Computed values

We ran PBEsol on TmAg2In (space group Fm-3m) and found that its unit cell volume is 327.5 Å³ and its number of atoms in the cell is 16.
We ran r2SCAN on NbRuC (space group P3m1) and found that its unit cell volume (Z = 1) is 38.62 Å³.
When Mo2N (space group I41/amd) is calculated with PBE, the unit cell volume is 145.2 Å³ and the number of atoms in the cell is 12.
We ran r2SCAN+U on LuCr2Mo5O12 (space group R3) and found that its conventional cell volume (hexagonal axes) is 696.6 Å³ and its number of formula units Z is 3.